## cubic Pb in Im-3m
DFT-PBEsol results
unit-cell volume (2 atoms): 59.50 Å³

## zinc-blende GaP in F-43m
PET-OMat-S (machine-learned potential) results
unit-cell volume: 167.0 Å³
number of formula units Z: 4

## rhombohedral MgRuP2 in R3m
DFT-PBE results
unit-cell volume (hexagonal axes, 12 atoms): 249.8 Å³

## Cs4Sb2O5 in Cm
r2SCAN+rVV10 results
unit-cell volume (Z = 2): 579.7 Å³
volume per atom: 26.35 Å³

## cubic TiS2 in Fd-3m
DFT (LDA) results
unit-cell volume: 859.2 Å³
number of formula units Z: 16

## Tl2HgReCl8 in P-1
r2SCAN+rVV10 results
unit-cell volume (Z = 1): 340.7 Å³

## MgZn5O6 in Cm
DFT-PBE results
unit-cell volume (24 atoms): 295.5 Å³
volume per atom: 12.31 Å³

## cubic CsRbKSb in F-43m
r2SCAN+rVV10 results
unit-cell volume (16 atoms): 654.7 Å³

## orthorhombic Ga4AlB3N8 in Pmm2
PET-OMat-S (machine-learned potential) results
unit-cell volume: 147.7 Å³
number of formula units Z: 1

## tetragonal ordered ZnSn0.5Ge0.5As2 in I-4
DFT (r2SCAN) results
unit-cell volume (16 atoms): 382.4 Å³

## tetragonal InGaSc2N4 in P-42m
DFT (r2SCAN) results
unit-cell volume: 111.9 Å³
number of formula units Z: 1

## Bi2O2Se in I4/mmm
PET-OMat-S (machine-learned potential) results
unit-cell volume (10 atoms): 190.6 Å³
volume per atom: 19.06 Å³

## tetragonal PbCu2Pd4O8 in I4/mmm
DFT (r2SCAN) results
unit-cell volume (Z = 2): 425.7 Å³

## monoclinic ordered AgAlSe0.125S1.875 in C2
DFT (r2SCAN) results
unit-cell volume: 1368 Å³
number of atoms in the cell: 64

## monoclinic Lu3BiO3 in C2/m
DFT (r2SCAN) results
unit-cell volume: 493.6 Å³
number of atoms in the cell: 28

## rhombohedral HfSn2S6 in R-3
HSE06+D3(BJ) results
unit-cell volume (hexagonal axes): 590.4 Å³
number of atoms in the cell: 27
volume per atom: 21.87 Å³